Computed values

rhombohedral CaY₂Mg₉ in R3̄m / DFT-r2SCAN / J_s: 0.033 T / spin polarization at E_F: 15 %
monoclinic NbVO₄ in C2 / r2SCAN+U / J_s: 0.32 T
orthorhombic Sc₃FeB₇ in Cmcm / DFT-r2SCAN / J_s: 0.041 T / spin polarization at E_F: 13 %
tetragonal ScMnCoSi₂ in I4̄m2 / DFT-r2SCAN / J_s: 0.59 T / spin polarization at E_F: 57 %
Ruddlesden–Popper Sr₄V₃O₁₀ / DFT-r2SCAN / J_s: 0.17 T / spin polarization at E_F: 97 %
cubic TaVRuAl in F4̄3m / DFT-r2SCAN / J_s: 0.58 T / spin polarization at E_F: -22 %
trigonal CoPt₂O₆ in P3̄1m / r2SCAN+U / J_s: 0.60 T / spin polarization at E_F: -89 %
monoclinic La₆Zn₂N in P2₁/c / DFT-r2SCAN / J_s: 0.044 T / spin polarization at E_F: 33 %